Simulation summary

When a $\mathrm{Hf_{Te}}$ center in a-O$_{66.67}$Te$_{33.33}$ is calculated with HSE06 hybrid DFT (remark: this method failed its lab check; a learned potential made the glass; the carrier often lies away from the defect), the standard deviation over sites of the transition level above valence band (+1/0) is 0.20 eV and the standard deviation over sites of the transition level above valence band (0/-1) is 0.29 eV. We ran HSE06 hybrid DFT on holes trapped by the film itself in a-O$_{60}$Ga$_{40}$ (remark: this method failed its lab check; a learned potential made the glass) and found that its standard deviation over sites of the transition level above valence band (+2/+1) is 0.31 eV, its standard deviation over sites of the transition level above valence band (+1/0) is 0.19 eV and its standard deviation over sites of the transition level above valence band (+2/0) is 0.16 eV. We ran HSE06 hybrid DFT on holes trapped by the film itself in amorphous Si3N4 (remark: this method failed its lab check in oxides; a learned potential made the glass) and found that its standard deviation over sites of the transition level above valence band (+2/+1) is 0.66 eV, its standard deviation over sites of the transition level above valence band (+1/0) is 0.08 eV and its standard deviation over sites of the transition level above valence band (+2/0) is 0.32 eV. When interstitial Cu in amorphous Hf2Si2O5N2 is calculated with HSE06 hybrid DFT (remark: this method failed its lab check in oxides; a learned potential made the glass; the carrier often lies away from the defect), the standard deviation over sites of the transition level above valence band (+3/+2) is 0.33 eV and the standard deviation over sites of the transition level above valence band (+3/+1) is 0.17 eV. When a $\mathrm{Ge_{Hf}}$ center in a-O$_{66.67}$Hf$_{33.33}$ is calculated with HSE06 hybrid DFT (remark: this method failed its lab check; a learned potential made the glass), the standard deviation over sites of the transition level above valence band (+1/0) is 0.17 eV, the standard deviation over sites of the transition level above valence band (0/-1) is 0.29 eV, the standard deviation over sites of the transition level above valence band (-1/-2) is 0.39 eV and the standard deviation over sites of the transition level above valence band (0/-2) is 0.25 eV. We ran HSE06 hybrid DFT on a $\mathrm{Si_{Nb}}$ center in a-O$_{71.43}$Nb$_{28.57}$ (remark: this method failed its lab check; a learned potential made the glass) and found that its standard deviation over sites of the transition level above valence band (0/-1) is 0.22 eV. We ran HSE06 hybrid DFT on a $\mathrm{Gd_{In}}$ center in a-O$_{60}$In$_{40}$ (remark: this method failed its lab check; a learned potential made the glass) and found that its standard deviation over sites of the transition level above valence band (+1/0) is 0.19 eV. We ran HSE06 hybrid DFT on a $\mathrm{P_{Al}}$ center in a-Al$_{50}$N$_{50}$ (remark: this method failed its lab check in oxides; a learned potential made the glass) and found that its standard deviation over sites of the transition level above valence band (+2/+1) is 0.31 eV, its standard deviation over sites of the transition level above valence band (+1/0) is 0.27 eV and its standard deviation over sites of the transition level above valence band (+2/0) is 0.17 eV.